Computed values

| compound | space group | case | method | remark | result |
|---|---|---|---|---|---|
| Cd₃Te₂Se | Cc, No. 9 | Se(Cd) defect, Wyck. 4a, frac. coords. 0.0 0.24 0.52 | r²SCAN+rVV10 with HSE06 band edges | further charges may be stable | zero-phonon energy for electron capture at a centre of charge +1 1.21 eV; lattice relaxation energy for electron capture by the +1 charge state 0.50 eV; average phonon energy for electron capture in charge state +1 15 meV; S (Huang–Rhys, lower bound) for e⁻ capture at q = +1 33.4; classical nonradiative multiphonon (NMP) barrier for electron capture in charge state +1 0.26 eV; free-to-bound emission peak (radiative electron capture, initial q = +1) 0.72 eV |
| W7MoSe16 | P-6m2 | Mo vacancy | r²SCAN+rVV10 with HSE06 band edges | - | zero-phonon energy for electron capture at a centre of charge 0 0.99 eV; lattice relaxation energy for electron capture by the 0 charge state 0.11 eV; average phonon energy for electron capture in charge state 0 17 meV; S (Huang–Rhys, lower bound) for e⁻ capture at q = 0 6.7; classical nonradiative multiphonon (NMP) barrier for electron capture in charge state 0 1.67 eV; free-to-bound emission peak (radiative electron capture, initial q = 0) 0.88 eV |
| ordered Mg₀.₅Cd₀.₅Te | P3m1, No. 156 | V(Mg) defect | r²SCAN+rVV10 with HSE06 band edges | - | zero-phonon energy for electron capture at a centre of charge -1 1.17 eV; lattice relaxation energy for electron capture by the -1 charge state 0.39 eV; average phonon energy for electron capture in charge state -1 20 meV; S (Huang–Rhys, lower bound) for e⁻ capture at q = -1 18.9; classical nonradiative multiphonon (NMP) barrier for electron capture in charge state -1 0.40 eV; free-to-bound emission peak (radiative electron capture, initial q = -1) 0.78 eV |
| CaGeO₃ | P-1, No. 2 | V(O) defect, Wyckoff site 2i, x = 0.36, y = 0.88, z = 0.62 | r²SCAN with HSE06 band edges | further charges may be stable | zero-phonon energy for electron capture at a centre of charge +2 2.87 eV; lattice relaxation energy for electron capture by the +2 charge state 2.26 eV; average phonon energy for electron capture in charge state +2 19 meV; S (Huang–Rhys, lower bound) for e⁻ capture at q = +2 122.1; classical nonradiative multiphonon (NMP) barrier for electron capture in charge state +2 0.04 eV |